formula & space group & system & functional & remark & result \\
\hline
OsB2 on GaN(10-10) & - & - & r2SCAN & - & interface energy per unit area 1.68 J/m² \\
C2H9N4O4P & Cc & - & r2SCAN+rVV10 & - & K_0 18 GPa \\
CoNbSn & F4̄3m & - & r2SCAN & - & K_0 169 GPa \\
F₈GeSn₂ (100) & C2/m & top layer Sn, then 3 F & r2SCAN+rVV10 & - & depth of empty surface states below the conduction band minimum 0.15 eV; scalar surface stress ½ Tr f (positive if tensile) 0.5 N/m \\
Au₂Ti₃Zr₃ & Pmm2 & - & r2SCAN & - & average Zr Bader charge 0.81 e; average Ti Bader charge 0.81 e; average Au Bader charge -2.42 e \\
Au₂F₈Mg & C2/m & two-dimensional structure, layer count 2 & LDA & - & VBM depth below vacuum 8.22 eV \\
AgPdY₂ & P2₁/m & - & r2SCAN & - & principal EFG component V_zz at the Pd site -7.05 ×10²¹ V/m²; Pd-site field-gradient asymmetry parameter 0.19; modulus of the palladium nuclear quadrupole coupling e²Qq/h 112 MHz; highest ν_NQR(Pd) 33.5 MHz; principal EFG component V_zz at the Ag site -7.44 ×10²¹ V/m²; Ag-site field-gradient asymmetry parameter 0.46 \\
Se₄Sr₅Te & Immm & ε_[001] = +3.6%, uniaxial & r2SCAN & - & static dielectric constant κ 11.4 \\
BrGdO₄W & P1̄ & - & r2SCAN shifted to the HSE06 gap & - & n_∞ 1.95; ion-clamped dielectric constant 3.82; real refractive index (589 nm) 2.00; optical birefringence (λ → ∞) 0.114; birefringence at 589 nm 0.125; Abbe number 32 \\
O₂RbY & R3̄m & substitutional C on the O site & r2SCAN with HSE06 band edges & further charges may be stable & no-phonon line energy for electron trapping by the defect in charge state +1 3.06 eV; Franck–Condon relaxation energy on electron trapping by the +1 charge state 0.82 eV; average phonon energy ⟨ħω⟩ for electron trapping at a defect of charge +1 47 meV; lower bound on the Huang–Rhys factor S for electron capture in charge state +1 17.6; classical barrier for nonradiative electron capture in the +1 charge state 1.53 eV; peak photon energy emitted if electron capture by the +1 charge state is radiative 2.24 eV \\
CuLaNiZn₂ & Imm2 & - & r2SCAN & - & reflectance at 450 nm 61 %; reflectance at 550 nm 64 %; reflectance at 633 nm 67 %; reflectance at 650 nm 67 % \\
non-crystalline silicon yttrium boron oxide (Si₀.₅₆Y₀.₃₁B₀.₁₃O₁.₇₈) & - & - & r2SCAN & a learned potential made the glass & static dielectric constant 7.547 \\
NbO₇Y₃ & P1̄ & - & r2SCAN & - & volume 13.3 Å^3/atom \\
F₆SrZn₂ (010) & C2/m & 6.0 Å thin film & HISS & - & theoretical band-gap energy 7.76 eV \\
CaTlSCl & - & sheet, two layers, turned 180°, Tl over S & HSE06 & - & theoretical minimum direct energy gap 1.820 eV \\
cubic NaBr(110) with a trigonal SiO₂(101̄1) overlayer, lattice match 2 & - & - & r2SCAN+rVV10 & - & minimum distance across the interface d_min 2.14 Å \\